Calculated properties

| compound | symmetry | system | method | remark | result | measured |
|---|---|---|---|---|---|---|
| CaLa2PdIn3Ge2 | Amm2 | - | r2SCAN | - | size of the La NMR quadrupolar coupling C_Q 15.8 MHz; highest La NQR frequency 3.20 MHz; palladium electric field gradient (V_zz) 0.52 ×10²¹ V/m²; Pd-site field-gradient asymmetry parameter 0.63; size of the Pd NMR quadrupolar coupling C_Q 8.26 MHz; highest Pd NQR frequency 2.32 MHz | - |
| SrRuO5 | P-1 | - | r2SCAN | - | volumetric mass density 3.91 g cm⁻³; E_compound − E_competing phases 90 meV per atom; cohesive energy 4.65 eV per atom; density of states at the Fermi level 0.34 per eV per atom | - |
| C16H17N3O4 | P-1, no. 2 | H vacancy (V_H), site 2i at 0.19 0.44 0.7 | DD-RSH-CAM | - | ε(0/-) − E_v 2.43 eV; E_c − ε(0/-) 1.47 eV | - |
| Sc2AgGa3 | Pmm2, no. 25 | at 12 GPa | r2SCAN | doubtful: two programs disagree under PBEsol | longest Ga bond length in the first coordination shell 2.490 angstrom | - |
| NdGd3Ge4O14 | R-3m, no. 166 | temperature: 300 | r2SCAN | - | relative weight of four-phonon processes in the scattering of heat-conducting phonons at 300 K (r2SCAN Boltzmann transport) 15.5 %; Λ_50 at 300 K (phonon BTE, r2SCAN) 25.2 nm | - |
| Au5In4Sn | I4/m, no. 87 | - | r2SCAN | - | indium electric field gradient (V_zz) -1.59 ×10²¹ V/m²; In-site field-gradient asymmetry parameter 0.60; size of the In NMR quadrupolar coupling C_Q 29.7 MHz; highest In NQR frequency 4.80 MHz | - |
| Fm-3m LaSe(100) on Fm-3m BaS(100) | - | - | r²SCAN+rVV10 | this method failed a lab check: work of separation | work of separation W_sep 0.450 J/m2 | - |
| FeRu3Ir4 | C2/m | - | r²SCAN + spin-orbit coupling | - | Fe orbital moment for magnetization along the b axis 0.078 Bohr magnetons | - |
| Sn2SeSTe2 | Pm, no. 6 | - | HSE06 | - | N(E) within ~0.4 eV of E_F 0.171 states/eV per atom | - |
| Sc4Ir7Ge6 | Im-3m, no. 229 | - | r2SCAN | - | ΔH_f -0.93 eV per atom | - |
| Pt2In | P63/mmc, no. 194 | at 15 GPa | PET-MAD-S 1.6 (machine-learned potential) | - | volume per atom 15.8 Å3/atom | - |
| α-quartz BeF2 | P3121 | - | r2SCAN | - | pressure coefficient of the band gap dE_g/dP 165 meV/GPa; calculated bandgap volume deformation potential α_V -4.00 eV; calculated change in the smallest direct energy gap per unit volumetric strain -3.45 eV; incompressibility K 24.3 GPa | BeF2 (amorphous): bulk modulus 19 GPa (adiabatic) |
| CaLaFeWO6 | P1, no. 1 | - | r²SCAN+U | - | occupation n_5d per W atom 3.2; VBM-referenced center of mass of the occupied W 5d partial DOS -5.48 eV; occupation n_2p per O atom 5.0; VBM-referenced center of mass of the occupied O 2p partial DOS -4.52 eV | - |
| CrP2S6 | R3 | - | r²SCAN+rVV10 | - | Cr phonon band center 201 cm^-1; P phonon band center 375 cm^-1; S phonon band center 238 cm^-1 | - |
| Zn3WN4 | Pmn21, no. 31 | antisite N on the Zn sublattice (N_Zn), site 4b at 0.25 0.33 0.5 | HSE06 | - | ε(3+/2+) − E_v 0.81 eV; E_c − ε(3+/2+) 3.03 eV; ε(2+/+) − E_v 0.84 eV; E_c − ε(2+/+) 3.00 eV; ε(+/0) − E_v 1.49 eV; E_c − ε(+/0) 2.35 eV | - |
| V2O3 | P-1, no. 2 | - | r²SCAN+U | - | conduction-band density-of-states effective mass 17 m0; effective conduction band density of states (300 K) 1.8e+21 cm⁻³; energy offset of the next same-spin conduction band 0.07 eV; hole effective mass 5.9 m0; valence band DOS mass 8.1 m0; effective density of states in the valence band at 300 K 5.8e+20 cm⁻³ | - |
| ThCo3 | R-3m | - | r2SCAN | - | volumetric mass density 11.17 g cm⁻³; E_compound − E_competing phases 52 meV per atom; cohesive energy 5.08 eV per atom; density of states at the Fermi level 0.70 per eV per atom | - |
| Sb(0001)–single-layer TiS3 interface | - | - | r²SCAN+rVV10 | - | unrelaxed work of adhesion 0.318 J/m2; monolayer–substrate separation 3.34 angstrom; contact work function 4.19 eV; vacuum level shift on adding the 2D layer 0.807 eV | - |
| Au3Sn4 | C2/m | - | mTASK | - | N(E) within ~0.2 eV of E_F 0.319 states/eV per atom | - |
| Ir2CuAl | P4mm, no. 99 | - | r2SCAN | - | volumetric mass density 14.91 g cm⁻³; mean distance to the closest neighbouring atom 2.513 angstrom; lattice constant a 2.902 angstrom; lattice constant c 6.281 angstrom; mean Ir-site bond distance (CN = 13) 2.754 angstrom | - |
| layered LiNbO2 | - | - | HSE06 | - | lowest optical phonon frequency at Γ (imaginary shown as negative) 68.46 cm^-1 | - |
| CdTe | Pmmn, no. 59 | - | r²SCAN+rVV10 | - | conduction-band density-of-states effective mass 0.14 m0; effective conduction band density of states (300 K) 1.2e+18 cm⁻³; energy difference between the first and second conduction bands 0.57 eV; hole effective mass 0.64 m0; valence band DOS mass 1.0 m0; effective density of states in the valence band at 300 K 2.7e+19 cm⁻³ | CdTe (zincblende, F-43m): hole mass 0.63 m_e (300 K) |
| LuTi2Ga4 | I4/mmm, no. 139 | +1.2% uniaxial strain along [001] | PBEsol+DMFT | - | highest long-lived on-site d-electron moment in the paramagnetic (PM) phase 0.323 Bohr magnetons; largest instantaneous d-shell magnetic moment 1.665 Bohr magnetons; m*/m_band 1.236 | - |
| BiZnF5 | C2/c | holes | HSE06 + spin-orbit coupling | - | Seebeck coefficient S at T = 600 K and doping concentration 1e+18 cm⁻³ 741 μV/K; Seebeck coefficient S at T = 600 K and doping concentration 1e+19 cm⁻³ 542 μV/K; Seebeck coefficient S at T = 600 K and doping concentration 1e+20 cm⁻³ 344 μV/K; Seebeck coefficient S at T = 600 K and doping concentration 1e+21 cm⁻³ 145 μV/K | - |
| NaGdCl4 | P-1, no. 2 | - | r²SCAN+rVV10 | - | hole band mass in a direction inclined at 46° to [001] 2.6 m0; valence-band hole effective mass at an angle of 44° to the reciprocal axis a* 7.0 m0; effective hole mass along a direction 20 degrees from the crystallographic b axis 24 m0 | - |
| BaPtGe2Si | I4mm, no. 107 | - | r2SCAN | - | barium 5d density of states at the Fermi energy per eV per barium atom 0.20; platinum 5d density of states at the Fermi energy per eV per platinum atom 0.23; germanium 4s density of states at the Fermi energy per eV per germanium atom 0.048; germanium 4p density of states at the Fermi energy per eV per germanium atom 0.33; silicon 3p density of states at the Fermi energy per eV per silicon atom 0.29 | - |
| BaAg2Se2 | I4/mmm, no. 139 | - | r²SCAN+rVV10 | - | energy above the hull (EAH) 9 meV per atom; cohesive energy 3.83 eV per atom; volumetric mass density 6.92 g cm⁻³ | - |
| ZrTiCrMn3(10-11) | P63mc, no. 186 | - | r2SCAN | - | surface energy per unit area 2.05 J/m2 | - |
| Zn3Ga3Al | R-3, no. 148 | neutral He interstitial (He_i), 28-atom cell | r²SCAN+SOC | - | N(E) within ~0.4 eV of E_F 0.266 states/eV per atom | - |
| Tl2PbPaBr8 | P2/m | - | r²SCAN+rVV10 | - | thallium electric field gradient (V_zz) 10.5 ×10²¹ V/m²; Tl-site field-gradient asymmetry parameter 0.24; lead electric field gradient (V_zz) -24.4 ×10²¹ V/m²; Pb-site field-gradient asymmetry parameter 0.37 | - |
| Sc3CoAl3Si2 | P-62m, no. 189 | - | HSE06 | - | N(E) within ~0.4 eV of E_F 0.229 states/eV per atom; Voigt–Reuss–Hill shear modulus 94.11 GPa; Hill Young's modulus E_H 222.2 GPa; C11 224.5 GPa; C12 56.02 GPa; C13 65.34 GPa | - |
| AgH4MoNSe4 | I-4, no. 82 | - | rVV10 | without LO-TO splitting | highest optical phonon frequency at Γ 3226 cm^-1 | - |